DFT results

ZrHg4Cl5 [Cmmm] | r2SCAN+D4 | magnetic moment per atom: 0.00 Bohr magnetons per atom
SrLiBr2Cl [Pnma] | an estimate of Eu²⁺'s light (r2SCAN+U ΔSCF and a learned potential's force constants) | estimated Stokes shift of divalent europium luminescence: 0.12 eV | predicted full width at half maximum of Eu²⁺ emission at room temperature: 134 meV